First-principles data

Within r2SCAN, the (10-10) surface of BiScWO6 (P-31c) (ending in Sc (out of ScW) over 2 O, 2 O, W (out of ScW) and 2 O) is found to have a specific surface energy of 0.88 J m⁻².

The (1 0 0) face of Mo2RuTe4 (P-1) (13.8 Å slab) was studied in PBEsol, where its specific surface energy equals 0.32 J m⁻².

The (0 1 0) face of SbS (P21/c) was studied in r2SCAN+rVV10, where its specific surface energy equals 0.17 J m⁻².

The (10-10) face of ordered Hg0.5Zn0.5O (R-3m) (4.6 Å slab) was studied in LDA, where its specific surface energy equals 1.48 J m⁻².

The (1 1 0) face of zinc titanium nitride (I-42d) (ZnTiN2 termination above ZnTiN2) was studied in r2SCAN, where its specific surface energy equals 1.83 J m⁻².

Within r2SCAN, the (1 0 1) face of Ho6Co2Al (Immm) (half a plane of Al termination above Co) is found to have a specific surface energy of 1.23 J m⁻².

The (1 1 0) face of Zn3BeO4 (Pmn21) (BeO termination above ZnO) was studied in r2SCAN, where its specific surface energy equals 1.21 J m⁻².

Within HSE06, the (100) surface of K2CdSbH (P21/m) (7.1 Å film) is found to have a specific surface energy of 0.14 J m⁻².

Within r2SCAN, the (0001) face of Tc3Co (P63/mmc) is found to have a specific surface energy of 2.62 J m⁻².

The (1 1 0) face of AgMgGaTe3 (Cc) was studied in r2SCAN, where its specific surface energy equals 0.36 J m⁻².

Within r2SCAN, the (0 1 0) face of Ag2MgSiTeSe3 (Cm) is found to have a specific surface energy of 0.43 J m⁻².

Within r2SCAN, the (1 0 0) face of tin niobate (C2/c) is found to have a specific surface energy of 0.43 J m⁻².

The (221) surface of Ti2Co3CuAl2 (Pn-3m) was studied in r2SCAN, where its specific surface energy equals 2.62 J m⁻².

Within r2SCAN, the (1 0 1) face of Zr4NiP (P4/mcc) (2 Zr termination above NiP) is found to have a specific surface energy of 1.80 J m⁻².

The (0 0 1) face of NdNi2In (Pmma) (In termination above Nd) was studied in r2SCAN, where its specific surface energy equals 0.75 J m⁻².

The (1 1 0) face of B2 TaW (TaW termination above TaW) was studied in r2SCAN, where its specific surface energy equals 3.08 J m⁻².

The (11-20) face of iridium trifluoride (R-3c) (12.4 Å slab) was studied in PET-MAD-S 1.6 (machine-learned potential), where its specific surface energy equals 1.50 J m⁻².

The (0 1 0) face of TaAu5 (Amm2) (8.4 Å slab) was studied in LDA (remark: doubtful: it includes the strain energy of another functional's geometry), where its specific surface energy equals 1.96 J m⁻².

Within r2SCAN, the (1 1 0) face of dichromium carbide (Pnnm) (Cr termination above Cr and 2 C) is found to have a specific surface energy of 2.35 J m⁻².

The (1 0 3) face of praseodymium oxytelluride (I4/mmm) (O termination above Pr2Te) was studied in r2SCAN, where its specific surface energy equals 0.75 J m⁻².

The (11-20) face of V3MoO6 (R3) was studied in r2SCAN, where its specific surface energy equals 1.61 J m⁻².

Within r2SCAN, the (010) surface of Mg2CdWO6 (P21) is found to have a specific surface energy of 1.19 J m⁻².

The (0001) face of PtGaAl (R-3m) was studied in r2SCAN, where its specific surface energy equals 0.93 J m⁻².

The (021) surface of Al2CS (C222) was studied in r2SCAN, where its specific surface energy equals 1.65 J m⁻².

The (1 0 1) face of Ti4MoCo (Amm2) was studied in r2SCAN, where its specific surface energy equals 2.25 J m⁻².

Within r2SCAN, the (1 1 0) face of W4H3 (I-43d) is found to have a specific surface energy of 0.48 J m⁻².

Within r2SCAN+rVV10, the (21-31) face of LaRh3Ge2 (P6/mmm) is found to have a specific surface energy of 1.82 J m⁻².

Within r2SCAN+rVV10, the (2 0 1) face of Tl2PdBr4 (P4/mmm) is found to have a specific surface energy of 0.23 J m⁻².

The (1 0 5) face of titanium disilicide (I4/mmm) was studied in r2SCAN, where its specific surface energy equals 1.31 J m⁻².

Within r2SCAN, the (1 1 0) face of Ba2Sc2O5 (Ima2) is found to have a specific surface energy of 1.03 J m⁻².

Within r2SCAN+rVV10, the (1 1 0) face of cesium uranate (Pbam) is found to have a specific surface energy of 0.39 J m⁻².

Within r2SCAN, the (1 1 1) face of half-Heusler TiFeSb is found to have a specific surface energy of 1.65 J m⁻².